First-principles data

C11H18O3S2 in P21; r²SCAN+rVV10; energy separation between the two highest valence bands: 0.00 eV
C10H14ClN5O4 in P2_1/m, No. 11; r²SCAN+rVV10; energy separation between the two highest valence bands: 0.00 eV